CdCN2 [R-3m], (10-10) surface, 6.1 Å thick film | HISS | surface ionisation energy: 6.27 eV
Pb3GeSe4 [P4/mmm] | HSE06 | calculated band gap: 0.54 eV
ScHfP2 (scandium hafnium phosphide) [P4/mmm] | BEEF-vdW | bulk modulus B: 123 GPa
intermetallic HfZn2Ga [P4/mmm] | Eliashberg theory (on r2SCAN's linear response, with PBEsol's spin-orbit correction) | γ (r2SCAN, with SOC correction if any): 3.06 mJ/(mol K²) | anisotropic Eliashberg Tc (r2SCAN, with any spin-orbit correction): 0.0 K | electron-phonon coupling constant λ: 0.25 | r2SCAN-based isotropic Migdal–Eliashberg critical temperature corrected for spin-orbit interaction where applicable: 0.0 K | λ⟨ω²⟩ (r2SCAN, with any SOC correction): 67 meV² | logarithmic average phonon frequency ω_log: 14.5 meV
4H-SiC, Si_C–Sc_Si pair | HSE06 | metastable charge-state transition level (3+/2+) referenced to the VBM: 1.01 eV | metastable charge-state transition level (3+/2+) under the CBM: 2.13 eV | metastable charge-state transition level (2+/+) referenced to the VBM: 0.79 eV | metastable charge-state transition level (2+/+) under the CBM: 2.35 eV
intermetallic ScRhAu2 [P4/mmm], -1.5% [110] uniaxial strain | mBEEF | mean density of states in a window of roughly ±0.2 eV centred on EF: 0.122 states/eV per atom | energy relative to the unstrained structure: 1.809 meV per atom | uniaxial stress (tension positive): -2.687 GPa
Li2BaGeTe4 [I-42m] | r2SCAN | formation energy: -1.03 eV per atom
La2CoNi3Sb4 (lanthanum cobalt nickel antimonide) [P-4m2] | r2SCAN | 5d-projected electron count per La site in the occupied bands: 2.3 | EF-referenced center of mass of the occupied La 5d partial DOS: -2.74 eV | 4f-projected electron count per La site in the occupied bands: 0.2 | EF-referenced center of mass of the occupied La 4f partial DOS: -1.64 eV | 3d-projected electron count per Co site in the occupied bands: 7.8 | EF-referenced center of mass of the occupied Co 3d partial DOS: -2.26 eV
Sr2SeO5 [I4mm] | HSE06 | high-frequency dielectric constant: 2.99 | index of refraction (n): 1.73 | birefringence magnitude: 0.069 | sub-bandgap reflectance: 0.071 | clamped-ion polarisability: 11.3 Å³ per formula unit
SrLaFe2O6 (strontium lanthanum iron oxide) [P21/m] | r2SCAN+U | 2p-projected electron count per O site in the occupied bands: 5.1 | EF-referenced center of mass of the occupied O 2p partial DOS: -3.12 eV
Ba2SnAs2 [P4/mbm] | r2SCAN+rVV10 | density of states at the Fermi level: 0.49 per eV per atom
SrAm2Se4 (strontium americium selenide) [I-42d] | r2SCAN+rVV10 | calculated band gap: 0.00 eV
ordered In0.5Ga0.125Al0.375P [P-4m2] | r2SCAN (remark: without LO-TO splitting) | top zone-centre optical mode: 446 1/cm
ordered Mg0.6Zn0.4 [Immm] | r2SCAN | mean density of states in a window of roughly ±0.2 eV centred on EF: 0.290 states/eV per atom
TeSe [P3221] | r2SCAN+D4 | formation energy: -0.01 eV per atom
intermetallic Ni3Cu13 [Amm2], (001) surface, spin-restricted | r2SCAN | E_surf: 1.74 J m⁻²
LiMn(SO4)(OH) [P21/c] | r2SCAN+U | elastic tensor component C11: 66.9 GPa | elastic tensor component C12: 32.2 GPa | elastic tensor component C13: 35.4 GPa | elastic tensor component C22: 108 GPa | elastic tensor component C23: 48.6 GPa | elastic tensor component C33: 97.3 GPa
Rh4IrZn [Pmmm] | r2SCAN | Vzz(Zn): 3.60 ×10²¹ V/m² | η of the EFG at Zn: 0.27 | magnitude of the Zn quadrupole coupling constant: 10.6 MHz | Zn NQR frequency ν_NQR (highest line): 3.14 MHz
intermetallic MnIr3 [I4/mmm] | r2SCAN | ⟨ε2^inter⟩ (800–2500 nm): 66
CoAuZn5 [P4/mmm] | r2SCAN | size of the spin moment per cobalt atom with spin-orbit interaction included: 1.50 μ_B
intermetallic CaY3Mg8 [P3m1] | r2SCAN | imaginary part of the interband dielectric function at 3 eV: 8.5 | imaginary part of the interband dielectric function at 5 eV: 4.9
CaMgAsI [R-3m] | HSE06 | calculated band gap: 2.51 eV
CoSb2O6 [P-31m], at 300 K | r2SCAN+U | frequency below which phonons contribute 50% of κL: 82 1/cm | frequency below which phonons contribute 90% of κL: 262 1/cm
intermetallic NbRhAu [I4mm] | PET-MAD-S 1.6 (machine-learned potential) | atomic volume: 16.4 Å³ per atom
ordered Cs1.5K0.5S [P-4m2], Bi_S, 1 of 8 replaced | PBEsol | total magnetic moment per cell: 1 μ_B | highest spin magnetic moment among all atomic sites: 0.589 μ_B
amorphous Ca70Ti20Y10 | r2SCAN (remark: a learned potential made the glass) | dens.: 2.080 g cm⁻³ | mean coordination number ⟨r⟩: 12.1 | average bond length d_avg: 3.710 Å | E_form: 0.201 eV per atom
intermetallic Ba2RhGa3 [P63/mmc] | r2SCAN | Vzz(Ga): -8.15 ×10²¹ V/m² | η of the EFG at Ga: 0.60 | magnitude of the Ga quadrupole coupling constant: 33.7 MHz | Ga NQR frequency ν_NQR (highest line): 17.8 MHz
NaMnBr5 (sodium manganese bromide) [P-1] | r2SCAN+U+rVV10 | formation energy: -0.92 eV per atom
C8H8HoNO9 [P-1] | r2SCAN+rVV10 | elastic tensor component C44: 26.3 GPa | elastic tensor component C55: 10.8 GPa | elastic tensor component C66: 5.6 GPa | elastic tensor component C14: -8.9 GPa | elastic tensor component C15: -1.9 GPa | elastic tensor component C16: 1.4 GPa
NaGeBr3 [R3c] | r2SCAN + SOC | energy separation of the spin-split valence bands: 0.00 meV | CB spin splitting: 0.00 meV
CaMnOS [Cmc21] | r2SCAN | cv at 298 K: 0.607 J/(g K)
intermetallic La2CuAu3Al4 [P-4m2] | r2SCAN | unscreened Drude plasma energy: 4.67 eV | minimum unscreened plasma energy over polarizations: 3.48 eV | lowest volume plasmon energy Ep: 12.79 eV | plasmonic figure of merit −ε′/ε″ at 633 nm: 0.28 | fraction of incident sunlight absorbed by an opaque specimen: 39 % | visible light transmittance of a 10 nm film: 32 %